{"formula": "intermetallic Fe17Ni12", "sg": "#217", "xc": "r2SCAN meta-GGA", "density of states at the Fermi energy [per eV per atom]": 0.72}
{"formula": "intermetallic CaMg3Cu2", "sg": "#191", "xc": "r2SCAN meta-GGA", "density of states at the Fermi energy [per eV per atom]": 0.46}
{"formula": "intermetallic Mg3Al13", "sg": "#38", "xc": "r2SCAN meta-GGA", "density of states at the Fermi energy [per eV per atom]": 0.32}
{"formula": "intermetallic Y2Pt3ZnGa4", "sg": "#115", "xc": "r2SCAN meta-GGA", "density of states at the Fermi energy [per eV per atom]": 0.53}
{"formula": "titanium niobium phosphide (TiNbP)", "sg": "#62", "xc": "r2SCAN meta-GGA", "density of states at the Fermi energy [per eV per atom]": 0.35}
{"formula": "V4MoSn", "sg": "Cmmm", "xc": "r2SCAN meta-GGA", "density of states at the Fermi energy [per eV per atom]": 0.80}
{"formula": "lanthanum zinc tin hydride (LaZnSnH)", "sg": "#129", "xc": "r2SCAN meta-GGA", "density of states at the Fermi energy [per eV per atom]": 0.083}
{"formula": "ordered Ga0.5Al0.5", "sg": "#141", "xc": "r2SCAN meta-GGA", "density of states at the Fermi energy [per eV per atom]": 0.37}
{"formula": "LaScAl", "sg": "P4/nmm", "xc": "r2SCAN meta-GGA", "density of states at the Fermi energy [per eV per atom]": 0.74}
{"formula": "scandium ruthenium telluride (Sc4RuTe)", "sg": "#11", "xc": "r2SCAN meta-GGA", "density of states at the Fermi energy [per eV per atom]": 0.75}
{"formula": "CeMnIrSi2", "sg": "I-4m2", "xc": "r2SCAN meta-GGA", "density of states at the Fermi energy [per eV per atom]": 0.67}
{"formula": "intermetallic V3Rh3Pt2", "sg": "#47", "xc": "r2SCAN meta-GGA", "density of states at the Fermi energy [per eV per atom]": 0.79}